{"formula": "orthorhombic Cl4 I4 Sb1 V1", "sg": "Pmmm", "xc": "PBE+D3(BJ)", "unit-cell volume (10 atoms) [Å³]": 302.2, "volume per atom [Å³]": 30.23}
{"formula": "tetragonal Ba2 Nb1 O6 Zr1", "sg": "P4/mmm", "xc": "r2SCAN", "volume of the conventional unit cell (Z = 1) [Å³]": 143.3}
{"formula": "tetragonal Ag1 Al1 Ga1 K1 S4", "sg": "I4̄", "xc": "PBEsol", "cell volume V (Z = 2) [Å³]": 369.9, "volume per atom [Å³]": 23.12}
{"formula": "monoclinic Ag1 Cr1 F6 K1", "sg": "P2/m", "xc": "r2SCAN+U", "conventional cell volume [Å³]": 139.8, "number of formula units Z": 1}
{"formula": "rhombohedral La2 Na1 O6 Ta1", "sg": "R3", "xc": "r2SCANh", "unit-cell volume (hexagonal axes) [Å³]": 419.7, "number of atoms in the cell": 30}
{"formula": "cubic Pd1 Ru7", "sg": "Im3̄m", "xc": "HSEsol", "cell volume (Z = 2) [Å³]": 216.0}
{"formula": "hexagonal close-packed Sn", "xc": "r2SCAN", "unit cell volume [Å³]": 54.02, "number of atoms in the cell": 2, "volume per atom [Å³]": 27.01}
{"formula": "cubic Na3 Nb1 O4", "sg": "I4̄3m", "xc": "r2SCAN+rVV10", "volume of the conventional unit cell (Z = 8) [Å³]": 760.3}
{"formula": "hexagonal Al3 Co2 Cu3", "sg": "P6̄m2", "xc": "PBE", "volume of the unit cell (8 atoms) [Å³]": 105.6}
{"formula": "monoclinic As1 Bi3 S3", "sg": "P2₁/m", "xc": "HSE06", "unit-cell volume [Å³]": 396.0, "number of atoms in the cell": 14}
{"formula": "tetragonal Al3 In1 Te4", "sg": "I4̄2m", "xc": "PET-OMat-S (machine-learned potential)", "cell volume V (16 atoms) [Å³]": 471.4}
{"formula": "rhombohedral O2 Rb1 Sc1", "sg": "R3̄m", "xc": "HSE06", "unit cell volume (hexagonal axes) [Å³]": 176.7, "number of formula units Z": 3}
{"formula": "monoclinic Er1 Na3 S6 Tm2", "sg": "C2/m", "xc": "r2SCAN", "cell volume (24 atoms) [Å³]": 527.0, "volume per atom [Å³]": 21.96}
{"formula": "tetragonal Co1 Cr1 K1 P2", "sg": "I4̄m2", "xc": "r2SCAN", "conventional cell volume (10 atoms) [Å³]": 191.2}
{"formula": "tetragonal S2 Ta3", "sg": "I4/mmm", "xc": "BEEF-vdW", "volume of the conventional unit cell [Å³]": 182.3, "number of atoms in the cell": 10, "volume per atom [Å³]": 18.23}
{"formula": "tetragonal O6 Pt1 Si1 Sr2", "sg": "I4/m", "xc": "SevenNet-l3i5+D3(BJ) (machine-learned potential)", "unit cell volume [Å³]": 225.6, "number of atoms in the cell": 20}
{"formula": "VSnS4", "sg": "C2/m", "xc": "LDA", "unit cell volume [Å³]": 223.3, "number of atoms in the cell": 12}
{"formula": "monoclinic Ag2 Co2 Cu3", "sg": "Cm", "xc": "HSEsol", "remark": "doubtful", "unit cell volume [Å³]": 186.1, "number of atoms in the cell": 14, "volume per atom [Å³]": 13.29}
{"formula": "ThMn12-type TiBe₁₂", "xc": "LDA", "cell volume [Å³]": 212.2, "number of atoms in the cell": 26}
{"formula": "monoclinic Hf1 Se3", "sg": "P2₁/m", "xc": "r2SCAN+D3(BJ)", "cell volume [Å³]": 188.5, "number of formula units Z": 2, "volume per atom [Å³]": 23.56}
{"formula": "trigonal Cd1 Mg1 Te2", "sg": "P3m1", "xc": "r2SCAN", "unit cell volume [Å³]": 138.2, "number of formula units Z": 1}
{"formula": "CuGeSe2", "sg": "R-3m", "xc": "PBEsol", "volume of the unit cell (hexagonal axes, 24 atoms) [Å³]": 440.6}
{"formula": "triclinic B16 Cu1 O48 Sr7 Zr8", "sg": "P1", "xc": "r2SCAN0", "volume of the unit cell [Å³]": 946.4, "number of formula units Z": 1}
{"formula": "orthorhombic LaScO3", "sg": "Pnma", "xc": "revPBE", "unit-cell volume [Å³]": 276.0, "number of atoms in the cell": 20}
{"formula": "Tl2Se", "sg": "P-3m1", "xc": "r2SCAN-L", "unit cell volume (3 atoms) [Å³]": 102.8, "volume per atom [Å³]": 34.28}
{"formula": "monoclinic Ni6 Pd1 Pt1 Si4", "sg": "Pm", "xc": "r2SCAN", "unit cell volume (12 atoms) [Å³]": 140.9}
{"formula": "Pt2AuAg", "sg": "P2/m", "xc": "EAM (force field)", "unit cell volume (4 atoms) [Å³]": 62.27, "volume per atom [Å³]": 15.57}
{"formula": "tetragonal Ho1 In2 Ni9", "sg": "P4/mbm", "xc": "PBE", "unit-cell volume (24 atoms) [Å³]": 325.4}
{"formula": "In4SbN3", "sg": "P-43m", "xc": "PET-OMAD-S (machine-learned potential)", "unit cell volume [Å³]": 155.5, "number of formula units Z": 1, "volume per atom [Å³]": 19.44}
{"formula": "monoclinic Al1 N11 P6", "sg": "C2/m", "xc": "r2SCAN+rVV10", "volume of the unit cell (Z = 2) [Å³]": 353.2, "volume per atom [Å³]": 9.810}
{"formula": "γ-GaSe", "sg": "R3m", "xc": "PET-MAD-S 1.6+D3(BJ) (machine-learned potential)", "volume of the unit cell (hexagonal axes, Z = 6) [Å³]": 292.7}
{"formula": "orthorhombic Al1 Cd1 N1 O1", "sg": "Pmc2₁", "xc": "r2SCAN", "unit cell volume [Å³]": 102.4, "number of formula units Z": 2}